formula, space group, system, theory, median free path (heat carriers) [nm], median speed (heat carriers) [km/s], median lifetime (heat carriers) [ps]
SrZr(PO₄)₂, P1̄, temp. 300 K, r2SCAN, 12, 3.0, 4.1
YSb₅O₁₂, R3̄m, temp. 300 K, r2SCAN, 1.6, 2.3, 0.88